formula	space group	theory	unit cell volume (20 atoms) [Å³]
KSnBr3	Pna21	r2SCAN+rVV10	682.8